DFT results

formula, symmetry, case, functional, remark, result
V2TaSn, Cmcm, -0.75% biaxial strain in the (001) plane, GGA-PBEsol, -, lowest zone-center optical phonon frequency (negative if imaginary) 88.06 cm^-1
PdAl, P213, "Ge substituting for Al, 1 in 16", r2SCAN+SOC, doubtful, substitution energy E_sub 0.97 eV